Computed values

Ba2(SO4)2·H2O [P1, No. 1] by r²SCAN => volume of the conventional unit cell 689.4 Å³, number of atoms in the cell 45